First-principles data

Ba2CeO4 [P-62m]; DFT-HSE06; highest vibration at Γ, without the longitudinal shift, in HSE06: 572 cm⁻¹; strength of the strongest infrared line in HSE06: 1438 km/mol per formula unit; strength per volume of all the infrared lines in HSE06: 49.70 km/mol per Å³; share of the strongest infrared line in the strength of all, in HSE06: 23 %